Simulation summary

Q: What does r²SCAN give for Al8C3N4 [R-3m, No. 166]?
A: The average linear thermal expansion coefficient at 200 K is 2.7 ppm/K, the average linear thermal expansion coefficient at 300 K is 4.3 ppm/K, the average linear thermal expansion coefficient at 400 K is 5.3 ppm/K, the average linear thermal expansion coefficient at 500 K is 5.9 ppm/K, the average linear thermal expansion coefficient at 700 K is 6.5 ppm/K and the average linear thermal expansion coefficient at 1000 K is 6.9 ppm/K.

Q: What does HSE06 give for a (001) slab of Zr2IrP [P2_1/m, No. 11] (slab thickness = 7.1 Å) (remark: doubtful: it includes the strain energy of another functional's geometry)?
A: The specific surface energy is 1.85 J m⁻².

Q: What does r²SCAN give for HfPdAg [P4/nmm]?
A: The elastic shear modulus is 58.4 GPa, the tensile modulus is 155 GPa, the Poisson's ratio σ is 0.33, the ρ_calc is 12.3 g cm⁻³, the bulk modulus is 148 GPa and the universal anisotropy factor AU is 1.6.

Q: What does r²SCAN give for Y3PdPt2 [Cmmm, No. 65]?
A: The ρλ figure of merit along the worst transport axis is 11.7 ×10⁻¹⁶ Ω m².

Q: What does r²SCAN give for Y2CoRuGa [Imm2, No. 44]?
A: The ρλ figure of merit along the worst transport axis is 28.4 ×10⁻¹⁶ Ω m² and the transport spin polarisation is 12 %.

Q: What does r²SCAN give for CaAg2ZnIn [Imm2, No. 44]?
A: The bandwidth of hyperbolic dispersion is 0.00 eV and the interband ε2 averaged over 800–2500 nm is 32.

Task: estimate the BEEF-vdW result for Fe4CoGe2 [R-3m].
Answer: computed band gap Eg 0.00 eV

Q: What does r2SCAN+rVV10 give for BaAs2P [C2/m, No. 12] (T = 600 K)?
A: The upper cut-off frequency enclosing 50% of the integrated spectral thermal conductivity κ(ω) is 40 cm^-1 and the upper cut-off frequency enclosing 90% of the integrated spectral thermal conductivity κ(ω) is 92 cm^-1.

Task: estimate the r²SCAN result for Dy2Rh3Ge5 [Ibam].
Answer: spectral reflectance R(λ) at 450 nm 43 %, spectral reflectance R(λ) at 550 nm 44 %, spectral reflectance R(λ) at 633 nm 45 % and spectral reflectance R(λ) at 650 nm 46 %

Q: What does r²SCAN give for In4P2AsSb [P3m1, No. 156]?
A: The ρ_calc is 5.195 g cm⁻³, the mean nearest-neighbor separation is 2.610 angstrom, the lattice parameter a is 4.314 angstrom, the cell parameter along the c axis is 14.23 angstrom and the avg. NN distance at the In site (4 neighbors) is 2.654 angstrom.

Q: What does r²SCAN give for Ba2Ag4Zn3Sn [P-4m2, No. 115]?
A: The distance between the nearest silver and zinc atoms is 2.66 angstrom, the distance between the nearest silver and tin atoms is 2.79 angstrom and the distance between the nearest barium and silver atoms is 3.54 angstrom.

Q: What does r²SCAN give for Zr4PdAg [Cmmm, No. 65]?
A: The volume per atom is 20.7 Å^3/atom.

Task: estimate the r²SCAN result for K2LiCoH6 [P-3m1, No. 164] (T = 300 K).
Answer: heat-carrier mean free path (median) 26 nm, v_median of heat-carrying phonons 3.3 km/s and thermal-conductivity-weighted median phonon lifetime 8.7 ps

Task: estimate the r2SCAN+rVV10 result for RbYSnCl6 [P312, No. 149].
Answer: Rb 4p orbital occupancy per atom 6.0, mean energy of the filled rubidium 4p states measured from the valence band edge -9.46 eV, Y 4d orbital occupancy per atom 1.6, Sn 5s orbital occupancy per atom 2.0, mean energy of the filled tin 5s states measured from the valence band edge -4.19 eV and Sn 5p orbital occupancy per atom 1.3

Q: What does HSE06 give for Fr2HBr [R-3m, No. 166]?
A: The computed minimum direct band gap is 3.87 eV, the computed SOC-corrected band gap is 3.61 eV and the computed lowest direct energy gap with spin–orbit effects is 3.83 eV.

Task: estimate the EAM (force field) result for Ta2W3Mo2 [R-3m, No. 166] (+2% equibiaxial strain in (0001), other strain components zero).
Answer: strain energy 23.23 meV/atom and mean biaxial stress (tension positive) 10.92 GPa